Computed values

Formula; Space group; System; Functional; Remark; Result
selenium disulfide; C2; +1% uniaxial strain parallel to [010]; DD-RSH-CAM; -; calculated smallest direct gap 3.044 eV
niobium tetrachloride; C2/m; -; r2SCAN+SOC; "The undoped crystal's own electrons and holes change the coefficient by 10 μV/K or more up to 10¹⁹ per cm³ at 900 K, and the second set's often at heavier doping and lower temperature too. Those values, of which some even have their sign reversed, hang on the gap, and on giving electrons and holes the same relaxation time. r2SCAN usually makes a gap too narrow. HSE06 gives these bands a gap of 2.02 eV; The holes are so heavy that they may hop rather than move in bands, which the calculation assumes"; "undoped conductivity over relaxation time (best conducting, 900 K) 0.0072 ×10¹⁸ per Ω m s; undoped conductivity over relaxation time (second, 900 K) 0.0048 ×10¹⁸ per Ω m s; undoped conductivity over relaxation time (third, 900 K) 0.0025 ×10¹⁸ per Ω m s"
AgPuSn; P6_3/mmc; -; DFT-r2SCAN; -; "interband ε2 (0.5 eV) 49; interband ε2 (0.75 eV) 31; interband ε2 (1 eV) 23; interband ε2 (1.25 eV) 18; interband ε2 (1.5 eV) 20; interband ε2 (2 eV) 19"
Co3SnTa2; -; slab model of the (10-10) surface, film thickness ~13 Å, plane indexed on the ordered lattice, Ir replacing the outermost Co atoms; DFT (LDA); -; density of states within about 0.2 eV of the Fermi level 1.227 states/eV per atom
AgCu3S3; R-3; -; DFT-r2SCAN; -; calculated band gap 0.00 eV
BaGeO5Ru; C2/c; -; DFT-HSE06; -; sizes of the largest moments within atomic spheres (Ru) 0.96 μB
Ge2Ni7Si; I4/mmm; -; DFT-r2SCAN; -; "interband ε2 (3 eV) 8.7; interband ε2 (5 eV) 7.2"
BaGeSc; P4/nmm; -; r2SCAN+rVV10; -; volume 29.2 Å³/atom
Sb3Sc10Sn3; P-62m; -; DFT-r2SCAN; -; states at the Fermi level 0.73 per eV per atom
praseodymium oxybromide; P4/nmm; vacant Pr site (VPr), optimal growth conditions for forming the defect; r2SCAN+rVV10 with HSE06 band edges; -; "formation energy with Fermi level at valence band top (charge +3) 2.13 eV; formation energy with Fermi level at valence band top (charge +2) 2.70 eV; formation energy with Fermi level at valence band top (charge +1) 3.87 eV; formation energy with Fermi level at valence band top (charge 0) 5.45 eV; formation energy with Fermi level at valence band top (charge -1) 6.94 eV; formation energy with Fermi level at valence band top (charge -2) 8.30 eV"
ZrTiTe2; P-6m2; 2 + 2 superlattice; DFT-r2SCAN; -; energy of formation -0.88 eV/atom
As5Ga; Cc; at p = 6 GPa; HSE06+D3(BJ); -; density of states within about 0.4 eV of the Fermi level 0.256 states/eV per atom